DFT results

According to r²SCAN+rVV10, TlIn5Br6 [C2/m, #12] has a density of states effective mass for electrons of 0.70 m₀, a 300 K effective density of conduction-band states NC of 1.5e+19 cm⁻³, a splitting between the lowest and second-lowest conduction bands of 0.97 eV, a mh* of 0.32 m₀, a hole DOS mass mdh of 0.68 m₀ and an effective valence band density of states (300 K) of 1.4e+19 cm⁻³.
According to r²SCAN+rVV10, Tl2AgICl4 [P2/m, #10] has a density of states effective mass for electrons of 1.5 m₀, a 300 K effective density of conduction-band states NC of 4.5e+19 cm⁻³, a splitting between the lowest and second-lowest conduction bands of 1.99 eV, a mh* of 1.8 m₀, a hole DOS mass mdh of 3.8 m₀ and an effective valence band density of states (300 K) of 1.8e+20 cm⁻³.